Calculated properties

According to r2SCAN+rVV10 shifted to the HSE06 gap, C12H11F3N6 in P-1 has an index of refraction at 33° to the b-axis for a wavelength of 589 nm of 1.46, a principal refractive index at 589 nm (axis nearly normal to the ab plane) of 1.79 and a n(589 nm) at 55° from the a axis of 1.82.

At the DFT (r2SCAN) level, La2Cr3O12 in Fddd shows a ΔEf of -2.49 eV atom⁻¹.

According to DFT (r2SCAN), HoMo2SbO9 in C2/c, #15 has a shortest Mo–O bond length of 1.73 angstrom, a shortest Sb–O bond length of 1.99 angstrom and a shortest Ho–O bond length of 2.29 angstrom.

At the DFT (r2SCAN) level, NpO(PO4) in Pnma, #62 shows an effective mass of holes in the b direction of 6.0 m0 and a c-axis hole effective mass of 39 m0.

At the DFT (r2SCAN) level, Fr2LiRh3F12 in R-3m, #166 shows a Rh 4d orbital occupancy per atom of 7.1, a barycentre of the filled part of the Rh 4d band referenced to the valence band edge Ev of -2.06 eV, a F 2p orbital occupancy per atom of 5.6 and a barycentre of the filled part of the F 2p band referenced to the valence band edge Ev of -4.35 eV.

At the r2SCAN+rVV10 level, OsOBrCl in Imm2, #44 shows a magnitude of ms(Os) with SOC of 0.37 Bohr magnetons.

At the r2SCAN+rVV10 level, C9H11MnN9O2 in C2/c, #15 shows a rigidity modulus of 7.3 GPa, a modulus of elasticity of 19.2 GPa, a Poisson's ratio σ of 0.32, a density of 1.80 g/cc, a bulk modulus (K) of 17.2 GPa and a universal anisotropy index A^U of 2.7.

At the hybrid DFT (HSE06) level, Pb2CrUO6 in C2/m, #12 shows a largest absolute integrated magnetization in any Cr atomic sphere of 2.47 Bohr magnetons and a largest absolute integrated magnetization in any U atomic sphere of 0.84 Bohr magnetons.

According to HSE06+SOC, MgHgSeS in R3m, #160 has an undoped Seebeck coefficient at 600 K in the density-of-states scattering model of -937 uV/K and an undoped Seebeck coefficient at 900 K in the density-of-states scattering model of -629 uV/K.

At the r2SCAN+U level, Bi3Mn2O7 in P21, #4 shows an elastic stiffness C44 of 39.0 GPa, an elastic stiffness C55 of 34.8 GPa, an elastic stiffness C66 of 20.9 GPa, an elastic stiffness C15 of 1.6 GPa, an elastic stiffness C25 of 1.9 GPa and an elastic stiffness C35 of 5.3 GPa.

According to SevenNet-0 (machine-learned potential), TmMn2Ge2 in I4/mmm, #139 has a volume per atom of 16.6 Å3/atom.

At the DFT (r2SCAN) level, CoSc on amorphous HfO2 (remark: a learned potential made the glass) shows a metal work function after separation from the dielectric of 3.17 eV and an unrelaxed work of adhesion of 3.87 J m⁻².

At the hybrid DFT (HSE06) level, EuP6N12H4 in Fmm2, #42 shows a calculated VBM–CBM gap of 2.99 eV.

At the DFT (r2SCAN) level, CdHgZn2Te4 in Pm (-2.4% biaxial strain in the (001) plane) shows an average electron effective mass of 0.09 m0.

According to DFT (r2SCAN), BaMg4In2 in R-3m has an unscreened free-electron (Drude) plasma energy of 3.60 eV, a smallest principal Drude plasma energy ħω_p of 2.79 eV, an energy of the lowest plasmon mode of 10.12 eV, a plasmonic quality factor −ε1/ε2 at 633 nm of 0.11, an opaque-surface solar absorptance α_sol of 40 % and a VLT (10 nm film) of 19 %.

According to DFT (r2SCAN), BaPt2GaSi in P4/nmm, #129 has a (ρλ)_max (worst transport axis) of 32.3 ×10⁻¹⁶ Ω m².

According to HISS, a neutral Cd-on-Zn antisite (next to 4 S) in Cd5Zn2S6Se in R3m (42-atom cell) has a calculated largest gap near EF of 2.595 eV and a calculated energy separation between the highest filled and lowest empty states of 2.595 eV.

According to DFT (r2SCAN), CaTi2SnO6 in Pmc21, #26 has a volume per atom of 11.9 Å3/atom.

According to vdW-DF2, WAlO4 in P21/c, #14 has an electronic density of states near the Fermi level (within about 0.4 eV) of 0.481 states/eV per atom.

According to DFT (r2SCAN), La2MgIr3Sb4 in P-4m2, #115 has a ΔEf of -0.78 eV atom⁻¹.

According to DFT (r2SCAN), InAl3SbAs3 in P3m1, #156 (biaxial ε∥ = +3%, (10-10) plane) has a volume per atom of 26.9 Å3/atom.

At the r2SCAN+rVV10 level, LaBiS3 in P21/m (at 600 K) shows a frequency below which phonons contribute 50% of κL in 100 nm grains of 48 cm-1 and a frequency below which phonons contribute 90% of κL in 100 nm grains of 148 cm-1.

According to r2SCAN+rVV10 with HSE06 band edges, R-3m Sb2Te3(0001) on R-3m NaN3(01-12) has a valence band offset (film relative to the substrate) of 1.40 eV and a conduction band offset (film relative to the substrate) of -3.62 eV.

According to hybrid DFT (HSE06), BeMg2ZnS4 in P-42m, #111 has a calculated VBM–CBM gap of 4.31 eV.

At the r2SCAN+rVV10 level, K2Li2SnTe4 in Ibam, #72 shows a bulk modulus B0 of 18 GPa.

At the DFT (r2SCAN) level, HfWCr4 in F-43m, #216 shows a Hf-5d N(EF) per eV per Hf atom of 0.46, a W-5d N(EF) per eV per W atom of 0.59 and a Cr-3d N(EF) per eV per Cr atom of 0.86.

At the DFT (r2SCAN) level, Ca3In2O6 in I4/mmm, #139 (at a pressure of 6 GPa) shows a lowest optical phonon frequency at Γ (imaginary shown as negative) of -158.0 cm-1, an average ε∞ of 3.852 and a mean long-wavelength refractive index of 1.962.

According to DFT (r2SCAN), B2 YbCd has a rigidity modulus of 24 GPa and a modulus of elasticity of 60 GPa.

According to hybrid DFT (HSE06), Si on Ga's site in HgGa4P4Se in R3m (site 3a at 0 0 0.8) has an E(+1/0) - E_VBM of 1.63 eV and an E_CBM - E(+1/0) of 0.00 eV.

According to DFT (r2SCAN), Sc4Si3 in I-43d, #220 has an imaginary dielectric function ε2 (interband only) at 0.5 eV of 25, an imaginary dielectric function ε2 (interband only) at 0.75 eV of 34, an imaginary dielectric function ε2 (interband only) at 1 eV of 44, an imaginary dielectric function ε2 (interband only) at 1.25 eV of 34, an imaginary dielectric function ε2 (interband only) at 1.5 eV of 23 and an imaginary dielectric function ε2 (interband only) at 2 eV of 17.

According to PET-OMat-S (machine-learned potential), Ca4NiPd3Zn2 in C2, #5 has a lowest optical phonon frequency at Γ (imaginary shown as negative) of 72.40 cm-1.

At the hybrid DFT (HSE06) level, PtI2 in Pnnm shows a calculated VBM–CBM gap of 2.10 eV.